Simulation summary

crystal; space group; theory; magnitude of e²qQ/h at the S site [MHz]; max. NQR freq. (S) [MHz]
CsDyS₂; #166; r2SCAN+rVV10; 0.396; 0.198